We ran r2SCAN on Sc2Zr2Ir3 (R-3m) and found that its electrons per atom (filled shells, Sc 3d) is 1.8, its band centre from the Fermi level (filled shells, Sc 3d) is -2.19 eV, its electrons per atom (filled shells, Zr 4d) is 3.0, its band centre from the Fermi level (filled shells, Zr 4d) is -3.12 eV, its electrons per atom (filled shells, Ir 5d) is 8.0 and its band centre from the Fermi level (filled shells, Ir 5d) is -3.21 eV.

We ran r²SCAN+rVV10 on CsKPo (Pnma) and found that its electrons per atom (filled shells, Cs 5p) is 6.0, its band centre from the valence band top (filled shells, Cs 5p) is -8.68 eV, its electrons per atom (filled shells, K 3p) is 6.0, its band centre from the valence band top (filled shells, K 3p) is -13.85 eV, its electrons per atom (filled shells, Po 6p) is 5.3 and its band centre from the valence band top (filled shells, Po 6p) is -0.39 eV.

We ran r2SCAN on Y2IrSn (P2_1/m) and found that its electrons per atom (filled shells, Sn 5p) is 3.1 and its band centre from the Fermi level (filled shells, Sn 5p) is -2.31 eV.

When Ba2Rh3Ge (R-3m) is calculated with r2SCAN, the electrons per atom (filled shells, Ge 4p) is 3.1 and the band centre from the Fermi level (filled shells, Ge 4p) is -2.97 eV.

When C8H18Br4Si2 (P-1) is calculated with r²SCAN+rVV10, the electrons per atom (filled shells, Si 3p) is 2.2, the electrons per atom (filled shells, C 2p) is 3.3, the electrons per atom (filled shells, H 1s) is 0.8, the band centre from the valence band top (filled shells, H 1s) is -5.04 eV, the electrons per atom (filled shells, Br 4p) is 5.3 and the band centre from the valence band top (filled shells, Br 4p) is -1.96 eV.

We ran r2SCAN on TlPt2S3 (P-3m1) and found that its electrons per atom (filled shells, Tl 6s) is 1.9, its band centre from the valence band top (filled shells, Tl 6s) is -4.76 eV, its electrons per atom (filled shells, Tl 6p) is 1.0, its electrons per atom (filled shells, Pt 5d) is 8.5, its band centre from the valence band top (filled shells, Pt 5d) is -3.20 eV and its electrons per atom (filled shells, S 3p) is 4.4.

We ran r2SCAN on Bi2TeO6 (P2_1/c) and found that its electrons per atom (filled shells, Te 5p) is 1.2, its band centre from the valence band top (filled shells, Te 5p) is -5.01 eV, its electrons per atom (filled shells, O 2p) is 5.0 and its band centre from the valence band top (filled shells, O 2p) is -2.15 eV.

We ran r2SCAN on Mn3Fe9Co (P1) and found that its electrons per atom (filled shells, Mn 3d) is 5.7, its band centre from the Fermi level (filled shells, Mn 3d) is -2.58 eV, its electrons per atom (filled shells, Fe 3d) is 6.8, its band centre from the Fermi level (filled shells, Fe 3d) is -2.43 eV, its electrons per atom (filled shells, Co 3d) is 7.7 and its band centre from the Fermi level (filled shells, Co 3d) is -2.75 eV.

When KZnSb (P6_3/mmc) is calculated with r²SCAN+rVV10, the electrons per atom (filled shells, K 3p) is 6.0, the band centre from the valence band top (filled shells, K 3p) is -14.56 eV, the electrons per atom (filled shells, Zn 3d) is 10, the band centre from the valence band top (filled shells, Zn 3d) is -7.32 eV, the electrons per atom (filled shells, Sb 5s) is 1.8 and the band centre from the valence band top (filled shells, Sb 5s) is -9.08 eV.

We ran r2SCAN on Mg12Ag6Al (R-3) and found that its electrons per atom (filled shells, Ag 4d) is 9.9, its band centre from the Fermi level (filled shells, Ag 4d) is -5.33 eV, its electrons per atom (filled shells, Al 3p) is 3.6 and its band centre from the Fermi level (filled shells, Al 3p) is -2.63 eV.

When HfZr2CoCu2Al3 (Amm2) is calculated with r2SCAN, the electrons per atom (filled shells, Cu 3d) is 9.6, the band centre from the Fermi level (filled shells, Cu 3d) is -3.55 eV, the electrons per atom (filled shells, Al 3p) is 2.5 and the band centre from the Fermi level (filled shells, Al 3p) is -2.90 eV.

We ran r2SCAN on HfTiP2 (P63mc) and found that its electrons per atom (filled shells, Hf 5d) is 3.2, its electrons per atom (filled shells, Ti 3d) is 2.9, its band centre from the Fermi level (filled shells, Ti 3d) is -2.72 eV, its electrons per atom (filled shells, P 3p) is 3.8 and its band centre from the Fermi level (filled shells, P 3p) is -4.00 eV.